MnV4Se8 [No. 216]; DFT (r2SCAN); maximum phonon frequency: 322 1/cm; highest long-wavelength LO phonon frequency ω_LO: 320 1/cm; mean vibrational frequency: 175 1/cm; Θ_D from the first moment of the phonon DOS: 336 K; largest frequency gap in the phonon band structure: 20 1/cm; E_ZPE: 32.5 meV atom⁻¹
Ruddlesden-Popper Sr2TiO4 [No. 139], Ti-site vacancy, Δμ at the growth limit of lowest defect ΔH_f; r2SCAN with HSE06 band edges; energy of formation for net charge +3 with the electron chemical potential at the VBM: 2.21 eV; energy of formation for net charge +2 with the electron chemical potential at the VBM: 2.92 eV; energy of formation for net charge +1 with the electron chemical potential at the VBM: 3.78 eV; energy of formation for net charge 0 with the electron chemical potential at the VBM: 5.00 eV; energy of formation for net charge -1 with the electron chemical potential at the VBM: 6.56 eV; energy of formation for net charge -2 with the electron chemical potential at the VBM: 8.11 eV